Calculated properties

crystal	functional	remark	E$_F$ at 300 K [eV]	E$_A$ − E$_V$ [eV]	log10 of the solubility limit in cm⁻³	supersaturation expressed as a chemical potential difference [eV]
GeO$_2$ doped to 10^15 cm⁻³ with gallium, grown at 1100 °C in 10^0 bar of hydrogen with the anion chemical potential a fraction 1 of the way from the anion-poor to the anion-rich limit, and subsequently annealed at 1000 °C	r²SCAN	hydrogen from H2 or its compound with the anion, whichever gives it the lower chemical potential	0.275	0.112	20.53	-2.46